Calculated properties

Task: estimate the derived from Eliashberg theory (on r2SCAN's linear response, with PBEsol's spin-orbit correction) result for Ta3NbB (space group Cmcm) (spin-orbit: if heavy).
Answer: Bc(0 K) 61 mT